Calculated properties

LaScO3 (Imma) was studied in r²SCAN (remark: without LO-TO splitting), where its maximum zone-center phonon frequency (no LO-TO splitting) equals 694 1/cm.
A sheet of monoclinic InSe (C2/m) (4 layers) was studied in PET-MAD-S 1.6+D3(BJ) (machine-learned potential), where its cleavage energy E$_{cl}$ equals 0.4 J/m².